Calculated properties

[r2SCAN] Hg2NiOF4 in Cmc2_1 (remark: another spin order may be lower): total magnetic moment = 2.0 μB per formula unit